{"compound": "BaZnPF", "space_group": "P4/nmm, no. 129", "method": "DFT (r2SCAN)", "κ_L along a at 300 K (BTE, r2SCAN) [W/(m·K)]": 5.31, "phonon thermal conductivity along b at 300 K from r²SCAN Boltzmann transport calculations [W/(m·K)]": 5.31, "lattice thermal conductivity along the c axis at 300 K (BTE, r2SCAN) [W/(m·K)]": 3.76, "phonon MFP at 50% of cumulative κ_L at 300 K from the Boltzmann transport equation with r2SCAN [nm]": 29.8, "isotropic average of the lattice thermal conductivity tensor at 300 K without isotopic disorder (phonon Boltzmann equation, r2SCAN meta-GGA) [W/(m·K)]": 4.85, "τ_4ph⁻¹/τ_tot⁻¹ for heat-carrying modes (r2SCAN-BTE, T = 300 K) [%]": 6.7}